First-principles data

With r2SCAN+U, we obtain for YbPuGe2O7 (C2) an EFG Vzz (Ge) of 6.41 ×10²¹ V/m², an asymmetry parameter of the electric field gradient at Ge of 0.14, a magnitude of the Ge quadrupole coupling constant of 30.4 MHz and a highest-frequency Ge NQR line of 5.06 MHz.